DFT results

MoFeB in Pnma, (210) surface / r2SCAN / adsorption energy of H2O by r2SCAN -0.88 eV / adsorption energy of NH3 by r2SCAN -1.30 eV / adsorption energy of H2O less that of NH3 by r2SCAN 0.418 eV